{"compound": "Mg3B2O2", "space_group": "No. 164", "method": "rev-vdW-DF2", "unit cell volume (Z = 3) [Å³]": 200.6}
{"compound": "cobalt aluminum boride (Co8Al3B)", "space_group": "No. 89", "method": "MACE-MPA-0 (machine-learned potential)", "unit cell volume [Å³]": 136.9, "number of formula units Z": 1}
{"compound": "Ir2CoMoHf2Si3", "space_group": "No. 38", "method": "DFT (PBEsol)", "unit cell volume (Z = 2) [Å³]": 260.8, "volume per atom [Å³]": 14.49}
{"compound": "MgGeBi2", "space_group": "No. 122", "method": "DFT (r2SCAN)", "unit cell volume [Å³]": 550.3, "number of formula units Z": 4, "volume per atom [Å³]": 34.40}
{"compound": "CdAu2GeS3Se", "space_group": "No. 8", "method": "HSEsol", "unit cell volume [Å³]": 360.5, "number of formula units Z": 2}
{"compound": "scandium indium sulfide (Sc2InS)", "space_group": "No. 160", "method": "DFT (r2SCAN)", "unit cell volume (hexagonal axes, Z = 3) [Å³]": 251.9, "volume per atom [Å³]": 20.99}
{"compound": "strontium hydroxide fluoride", "space_group": "No. 113", "method": "r2SCAN+rVV10", "unit cell volume [Å³]": 203.2, "number of atoms in the cell": 16, "volume per atom [Å³]": 12.70}
{"compound": "ZrVGe", "space_group": "P4/nmm", "method": "optPBE-vdW", "unit cell volume [Å³]": 102.6, "number of atoms in the cell": 6, "volume per atom [Å³]": 17.10}